According to r2SCAN+rVV10, I4/mmm In (101) on a Pnma CoB (210) substrate has an ideal work of separation (W_sep) of 2.18 J m⁻², a minimum interfacial distance of 2.39 Å and a contact potential difference Φ(In) − Φ(CoB) of -1.38 eV. At the r2SCAN+rVV10 level, Co2TeSe3 (#12) shows a ρλ along the worst axis of 41.6 ×10⁻¹⁶ Ω m². According to r2SCAN meta-GGA, Y6MnSn2S14 (#143) has an average electron effective mass of 1.60 m₀. At the r2SCAN meta-GGA level, KMn4IrAs2 (#123) shows a cell volume per atom of 21.7 Å3/atom. At the WC level, CaLa2Mg (P4/mmm) shows a formation energy of 0.01 eV per atom. At the HSE06 hybrid DFT level, C9H3N3 (#4) shows a computed bandgap of 4.52 eV. At the r2SCAN meta-GGA level, the ScNi/3C-SiC (100) interface shows an areal energy density of the interface of 1.08 J m⁻². According to r2SCAN+rVV10, TiSnS2 (#156) has a band center ε_3p − E_F of occupied S states of -4.01 eV.